DFT results

r2SCAN+rVV10 run on BiTeI on HfSeS finished: E_bind = 11.7 meV/Å^2, d_interlayer = 3.51 Å, interface dipole potential step = -0.0435 eV
r2SCAN+U run on monoclinic K2FeCl2F2 (space group C2/m) finished: conduction-band density-of-states effective mass = 0.85 m_e, effective conduction band density of states (300 K) = 2e+19 cm⁻³, energy offset of the next same-spin conduction band = 0.12 eV, spin splitting between the conduction band edges = 0.37 eV, effective mass of holes = 27 m_e, DOS effective mass m*_DOS (holes) = 20 m_e
r2SCAN on a learned potential's paths run on monoclinic Cu2In2Se3S (space group C2), Cu_i diffusion, ion charge: 1, path: the easiest that leads in all three directions finished: migration energy for three-dimensional diffusion = 0.18 eV
r2SCAN+rVV10 run on WMo3Te6Se2 (space group P-6m2) finished: bulk modulus = 42 GPa
r2SCAN+rVV10 run on Sr6TeSe3S2 (space group C2/m), at 600 K finished: frequency below which phonons contribute 50% of κL = 48 cm^-1, frequency below which phonons contribute 90% of κL = 101 cm^-1
DFT (r2SCAN) run on (1 0 -1)-oriented monoclinic AgMnS2 surface (space group C2/m), top layer S, then AgMn finished: mean tensile surface stress (τ11 + τ22)/2 = 1.3 N/m
r2SCAN+rVV10 run on tetragonal Cd4BeTe5 (space group I-4), absolute temperature 300 K finished: median mean free path of heat-carrying phonons = 190 nm, median vg of heat-carrying phonons = 1.8 km/s, median relaxation time of heat-carrying phonons = 81 ps
DFT (r2SCAN) run on rhombohedral SnNb2O6 (space group R3m), absolute temperature 300 K finished: frequency at 50% cumulative lattice thermal conductivity for 100 nm grains = 95 cm^-1, frequency at 90% cumulative lattice thermal conductivity for 100 nm grains = 409 cm^-1
r2SCAN+rVV10 with HSE06 band edges run on Fddd TiSi2(010) on Pnna SnWO4(010) (remark: this method failed a lab check: a barrier's change between two metals on one substrate) finished: electron barrier height = 0.110 eV, hole barrier height = 1.67 eV
DFT (r2SCAN) run on orthorhombic AuHfN (space group Pmmn) finished: resistivity × MFP, worst axis = 68.3 ×10⁻¹⁶ Ω m²
DFT (r2SCAN) run on SrCaMg (space group P4/nmm) finished: real part of the relative permittivity at 633 nm = -10, imaginary part of the dielectric constant at a wavelength of 633 nm = 4.6
PBEsol with spin–orbit coupling run on ZrTa2N (space group P4/nmm) finished: electron–phonon coupling constant λ = 0.48, share of the total EPC constant due to the three lowest-frequency phonon branches = 31 %, superconducting critical temperature Tc = 0.97 K, superconducting Tc from anisotropic theory = 1.2 K, Tc^McMillan = 1.1 K, critical temperature Tc estimated with the Allen–Dynes equation = 1.1 K
r2SCAN+rVV10 run on tetragonal SrLa2AlO (space group P4/mmm) finished: electron occupation of the 2p subshell per oxygen atom = 4.9, DOS-weighted average of E − EF over occupied O 2p states = -5.33 eV
r2SCAN+rVV10 shifted to the HSE06 gap run on monoclinic Na2CaPbCl8 (space group P2/m) finished: index of refraction at 28° to the a-axis for a wavelength of 589 nm = 1.90, real part of the refractive index for E ∥ b at 589 nm = 2.11, refractive index n for 589 nm light polarised at 31° to the c axis = 2.15
DFT (r2SCAN) run on ScMg5Pt6 (space group Cmmm) finished: optical absorption per unit volume of a small spherical particle in water between 400 and 700 nm = 19 μm²/μm³, optical absorption per unit volume of a small spherical particle in water between 700 and 1350 nm = 3.9 μm²/μm³
r2SCAN with HSE06 band edges run on tetragonal BaCu2O2 (space group I41/amd), Cu_Ba finished: number of unpaired spins in charge state 0 = 1, number of unpaired spins in charge state -1 = 0.00
DFT (r2SCAN) run on trigonal Ac2PH2Cl (space group P-3m1) finished: modulus of elasticity in shear = 38.9 GPa, Young's modulus = 94.6 GPa, ν = 0.22, density ρ = 6.77 g/cm³, bulk modulus of elasticity = 52.5 GPa, universal elastic anisotropy index = 0.64
r2SCAN shifted to the HSE06 gap run on Sr3N2 (space group Ia-3) finished: direct optical absorption coefficient α at λ = 589 nm = 3.2 per μm, limiting efficiency of a 0.5-micrometre-thick solar cell based on the direct absorption spectrum = 12.4 %
hybrid DFT (HSE06) run on non-crystalline ZnSnO3, Cl_O, site-averaged, EF at the VBM, chemical potentials referenced to molecular Cl2 and O2 (remark: this method failed its lab check; a learned potential made the glass; the carrier often lies away from the defect) finished: formation energy of the -1 charge state = 5.34 eV
r2SCAN+rVV10 run on Si3N4(0001) (α-silicon nitride type) covered by Ta(110) (remark: this method failed its lab check) finished: reversible work per unit area to separate the interface into two free surfaces = 3.29 J/m2, work of adhesion (capped at twice the metal surface energy) = 3.29 J/m2, θc = 81 degrees
DFT (r2SCAN) run on (1 0 1)-oriented tetragonal Pt2CuZn surface (space group I4/mmm), top layer a half-occupied layer of Zn, then Pt finished: outward relaxation of surface Zn atoms relative to the slab center = -0.22 Å
r2SCAN+rVV10 run on non-crystalline indium-phosphorus-tellurium (16 at.% In, 12 at.% P and 72 at.% Te) (remark: a learned potential made the glass; its conductivities tend to be high) finished: Cahill–Pohl κ_min at 300 K = 0.25 W m⁻¹ K⁻¹, Cahill-Pohl minimum thermal conductivity at high temperature = 0.25 W m⁻¹ K⁻¹, longitudinal speed of sound = 2.27 km/s, shear-wave velocity VS = 1.24 km/s
DFT (PBEsol) run on ScCoBC (space group Pmm2), 2 + 2 superlattice finished: ΔHf = -0.35 eV per atom
DFT (r2SCAN) run on Zr2IrCo3Si4 (space group P-4m2) finished: cell volume per atom = 13.9 A^3/atom